First-principles data

[LDA] trigonal GaZn₂Hf₃ (space group P3̄m1): cell volume V = 101.4 Å³, number of formula units Z = 1
[r2SCAN] orthorhombic HgMg₂ (space group Pnma): cell volume V = 250.8 Å³, number of formula units Z = 4
[MACE-MPA-0+D3(BJ) (machine-learned potential)] WSeTe (space group R3m): cell volume V (hexagonal axes) = 197.8 Å³, number of atoms in the cell = 9
[PBEsol] monoclinic Al₅N₂SbP₂ (space group Cm): cell volume V = 334.3 Å³, number of atoms in the cell = 20
[HSE12s] tetragonal Ga₄Cu₃PdBa₂ (space group P4̄m2): cell volume V = 218.1 Å³, number of formula units Z = 1, volume per atom = 21.81 Å³
[BEEF-vdW] orthorhombic Al₃Cu₃Ni₃NbTi₂ (space group Imm2): cell volume V (Z = 2) = 324.7 Å³
[r2SCAN] rhombohedral Ga₃InP₃Sb (space group R3m): cell volume V (hexagonal axes) = 568.4 Å³, number of formula units Z = 3, volume per atom = 23.68 Å³
[r²SCAN+rVV10] tetragonal Be₄P₂Te (space group I4̄m2): cell volume V = 217.4 Å³, number of formula units Z = 2
[HSE06] monoclinic Pb₃Sn₃Se₂Te₄ (space group Pm): cell volume V = 385.0 Å³, number of atoms in the cell = 12
[PBE] monoclinic Li2ZrO3 (space group C2/c): cell volume V (Z = 4) = 249.1 Å³
[PET-OMat-S (machine-learned potential)] tetragonal Al₄CuCo₂Ru (space group I4/mmm): cell volume V (Z = 2) = 199.9 Å³, volume per atom = 12.49 Å³
[PBEsol] hexagonal CsV₃O₁₂SeTe (space group P6₃): cell volume V = 510.8 Å³, number of formula units Z = 2
[r2SCAN] Y3InO (space group Pm-3m): cell volume V (Z = 1) = 108.7 Å³, volume per atom = 21.73 Å³
[r2SCAN] tetragonal Co₄FeMn₃ (space group P4/mmm): cell volume V = 91.84 Å³, number of formula units Z = 1, volume per atom = 11.48 Å³
[MACE-MPA-0 (machine-learned potential)] cubic IrSb₂ (space group Fm3̄m): cell volume V (Z = 4) = 272.2 Å³
[PBE] RbAlF4 (space group P4/mbm): cell volume V = 175.7 Å³, number of atoms in the cell = 12